r2SCAN+SOC gives hole-type charge carriers in In₃AlSb₄ in I-42m (remark: The undoped crystal's own electrons and holes change the coefficient by 10 μV/K or more up to 10¹⁸ per cm³ at 600 K and up to 10¹⁹ at 900 K, and the second set's often at heavier doping and lower temperature too. Those values, of which some even have their sign reversed, hang on the gap, and on giving electrons and holes the same relaxation time. r2SCAN usually makes a gap too narrow. HSE06 gives these bands a gap of 0.64 eV) a max. power factor/τ (Seebeck magnitude ≥ 100 μV/K, T = 900 K) of 29 ×10¹⁰ W/(m K² s).
r2SCAN+SOC predicts that conduction-band electrons in C₁₄H₂₆N₂O₁₂Zn in P-1 (remark: The electrons are so heavy that they may hop rather than move in bands, which the calculation assumes) has a maximum S²σ/τ at 300 K of 6.7 ×10¹⁰ W/(m K² s), a maximum S²σ/τ at 600 K of 7.6 ×10¹⁰ W/(m K² s) and a maximum S²σ/τ at 900 K of 6.8 ×10¹⁰ W/(m K² s).
r2SCAN+SOC gives hole-type charge carriers in Be₂TeSe in P-4m2 a max. power factor/τ (Seebeck magnitude ≥ 100 μV/K, T = 300 K) of 4.0 ×10¹⁰ W/(m K² s) and a max. power factor/τ (Seebeck magnitude ≥ 100 μV/K, T = 600 K) of 20 ×10¹⁰ W/(m K² s).
r2SCAN+SOC predicts that conduction-band electrons in copper(I) chloride-IV (remark: The undoped crystal's own electrons and holes change the coefficient by 10 μV/K or more up to 10¹⁸ per cm³ at 900 K, and the second set's often at heavier doping and lower temperature too. Those values hang on the gap, and on giving electrons and holes the same relaxation time. r2SCAN usually makes a gap too narrow. HSE06 gives these bands a gap of 2.13 eV) has a maximum S²σ/τ at 300 K of 2.1 ×10¹⁰ W/(m K² s), a maximum S²σ/τ at 600 K of 5.9 ×10¹⁰ W/(m K² s) and a maximum S²σ/τ at 900 K of 11 ×10¹⁰ W/(m K² s).
HSE06+SOC predicts that electrons in CdBeTe2 in Pmn21 has a max. power factor/τ (Seebeck magnitude ≥ 100 μV/K, T = 600 K) of 28 ×10¹⁰ W/(m K² s).
r2SCAN+SOC gives hole-type charge carriers in MgHfN₂ in Pnma a max. power factor/τ (Seebeck magnitude ≥ 100 μV/K, T = 900 K) of 27 ×10¹⁰ W/(m K² s).
r2SCAN+SOC gives conduction-band electrons in LaYS₂F₂ in P4mm a maximum S²σ/τ at 300 K of 3.3 ×10¹⁰ W/(m K² s), a maximum S²σ/τ at 600 K of 9.2 ×10¹⁰ W/(m K² s) and a maximum S²σ/τ at 900 K of 16 ×10¹⁰ W/(m K² s).
hybrid DFT (HSE06) gives conduction-band electrons in monoclinic dysprosia in C2/m a maximum S²σ/τ at 300 K of 4.0 ×10¹⁰ W/(m K² s), a maximum S²σ/τ at 600 K of 11 ×10¹⁰ W/(m K² s) and a maximum S²σ/τ at 900 K of 18 ×10¹⁰ W/(m K² s).
r2SCAN+SOC gives hole-type charge carriers in TlErSe₂ in R-3m a maximum S²σ/τ at 300 K of 2.4 ×10¹⁰ W/(m K² s), a maximum S²σ/τ at 600 K of 6.7 ×10¹⁰ W/(m K² s) and a maximum S²σ/τ at 900 K of 12 ×10¹⁰ W/(m K² s).
HSE06+SOC predicts that holes in RbZn4P3 in P4/mmm has a maximum S²σ/τ at 300 K of 17 ×10¹⁰ W/(m K² s), a maximum S²σ/τ at 600 K of 36 ×10¹⁰ W/(m K² s) and a maximum S²σ/τ at 900 K of 57 ×10¹⁰ W/(m K² s).
r2SCAN+SOC predicts that hole-type charge carriers in tin monoxide in Pbcm has a maximum S²σ/τ at 300 K of 23 ×10¹⁰ W/(m K² s), a maximum S²σ/τ at 600 K of 51 ×10¹⁰ W/(m K² s) and a maximum S²σ/τ at 900 K of 72 ×10¹⁰ W/(m K² s).
HSE06+SOC predicts that conduction-band electrons in MgCdS₂ in P-4m2 has a maximum S²σ/τ at 300 K of 2.0 ×10¹⁰ W/(m K² s), a maximum S²σ/τ at 600 K of 5.4 ×10¹⁰ W/(m K² s) and a maximum S²σ/τ at 900 K of 9.7 ×10¹⁰ W/(m K² s).
HSE06+SOC gives conduction-band electrons in BaPtO₂ in Cmcm a maximum S²σ/τ at 300 K of 3.7 ×10¹⁰ W/(m K² s), a maximum S²σ/τ at 600 K of 9.8 ×10¹⁰ W/(m K² s) and a maximum S²σ/τ at 900 K of 18 ×10¹⁰ W/(m K² s).
r2SCAN+SOC gives hole-type charge carriers in hexagonal zinc sulphide a maximum S²σ/τ at 300 K of 10 ×10¹⁰ W/(m K² s), a maximum S²σ/τ at 600 K of 33 ×10¹⁰ W/(m K² s) and a maximum S²σ/τ at 900 K of 60 ×10¹⁰ W/(m K² s).
r2SCAN+SOC predicts that hole-type charge carriers in BaAg₂SiSe₂S₂ in C2 has a maximum S²σ/τ at 300 K of 2.8 ×10¹⁰ W/(m K² s), a maximum S²σ/τ at 600 K of 7.5 ×10¹⁰ W/(m K² s) and a maximum S²σ/τ at 900 K of 14 ×10¹⁰ W/(m K² s).
r2SCAN+SOC gives hole-type charge carriers in HgZnSe₂ in I-42d (remark: The undoped crystal's own electrons and holes change the coefficient by 10 μV/K or more up to 10¹⁸ per cm³ at 600 K and up to 10¹⁹ at 900 K, and the second set's often at heavier doping and lower temperature too. Those values, of which some even have their sign reversed, hang on the gap, and on giving electrons and holes the same relaxation time. r2SCAN usually makes a gap too narrow. HSE06 gives these bands a gap of 0.92 eV) a maximum S²σ/τ at 300 K of 7.8 ×10¹⁰ W/(m K² s), a maximum S²σ/τ at 600 K of 28 ×10¹⁰ W/(m K² s) and a maximum S²σ/τ at 900 K of 54 ×10¹⁰ W/(m K² s).